Compound	Symmetry	Method	Result
B2 TiPd	Pm-3m	SCAN	volume of the unit cell (Z = 1) 31.07 Å³
Ag₈CuSn₃	P3m1	HSE06+D3(BJ)	volume of the unit cell 219.8 Å³; number of atoms in the cell 12